Simulation summary

[DFT (r2SCAN)] Pd5TlTe (P4/mmm): interband ε2 (3 eV) = 8.8, interband ε2 (5 eV) = 5.7